Simulation summary

r2SCAN gives CrWP in Pnma an energy above hull (E_hull) of 136 meV atom⁻¹, a crystal binding energy relative to isolated atoms of 5.19 eV/atom, a density of states at the Fermi level of 0.56 per eV per atom, a γ_bare of 3.96 mJ/(mol K²), a mass density of 11.56 g/cm^3 and a DFT+SOC formation energy of -0.228 eV/atom.